DFT results

PET-OMAD-S (machine-learned potential) gives indium monoantimonide (InSb) (Pmmn) a unit cell volume of 106.5 Å³ and a number of formula units Z of 2.
r2SCAN predicts that cubic Mn3Ga (Fm-3m) (remark: doubtful) has a volume of the conventional unit cell (16 atoms) of 233.5 Å³.
PBEsol gives MoRu2Al (Fm-3m) a unit cell volume (16 atoms) of 222.0 Å³ and a volume per atom of 13.88 Å³.
rev-vdW-DF2 gives rhombohedral K2Sn2O3 (R-3m) a unit cell volume (hexagonal axes) of 448.6 Å³, a number of atoms in the cell of 21 and a volume per atom of 21.36 Å³.
CHGNet 0.3.0 (machine-learned potential) gives lutecium (Lu) (P6_3/mmc) a conventional cell volume of 59.71 Å³ and a number of atoms in the cell of 2.
r2SCAN gives Ba2AuP (R-3m) a unit cell volume (hexagonal axes) of 440.6 Å³, a number of atoms in the cell of 12 and a volume per atom of 36.72 Å³.
r2SCAN gives mercury(II) orthoarsenate (Hg3(AsO4)2) (P2_1/c) a unit-cell volume (Z = 4) of 770.6 Å³.
PBEsol predicts that TiAg4Cu5 (P3m1) has a volume of the unit cell (10 atoms) of 141.7 Å³.